First-principles data

Task: estimate the r²SCAN+U result for CaLaMnCrO6 (#7).
Answer: electron effective mass perpendicular to the ab plane 0.79 m0, effective electron mass in the a direction 0.92 m0 and m_e*[010] 0.97 m0